Compound	Symmetry	Functional	Result
Ca3BN2I3	R32, #155	HSE	calculated E_g^dir 4.74 eV; calculated energy gap including spin-orbit interaction 4.58 eV; calculated minimum direct band gap with spin-orbit coupling 4.58 eV
AgZn2AlTe4	I-42m, #121	r²SCAN	temperature derivative of the valence band maximum energy at 300 K without thermal expansion 0.08 meV/K; ZPR_v at fixed lattice constants 18 meV; VB edge energy shift ΔE_v at 300 K excluding lattice expansion 34 meV
ZrTiSn2S2Se6	Cm, #8	optB88-vdW	formation energy -0.87 eV atom⁻¹
Be4Zn2S3Se3	P3m1	r²SCAN	lowest ω_opt(Γ) (< 0 if imaginary) 48.08 cm-1